Calculated properties

At the r2SCAN level, Mg2Pd3Cu (P-3m1) shows a real part of the dielectric function at 633 nm of -9.8 and an optical dielectric constant (imaginary part, 633 nm) of 13. According to r2SCAN, Y2Ag5Zn12 (R-3m, no. 166) has a real part of the dielectric function at 633 nm of -8.9 and an optical dielectric constant (imaginary part, 633 nm) of 13. At the r2SCAN level, Ba2LaPdO6 (Fm-3m) shows a real part of the dielectric function at 633 nm of 5.3 and an optical dielectric constant (imaginary part, 633 nm) of 0.27. According to r2SCAN, Ni2PdZn4 (I4/mmm) has a real part of the dielectric function at 633 nm of -10 and an optical dielectric constant (imaginary part, 633 nm) of 15.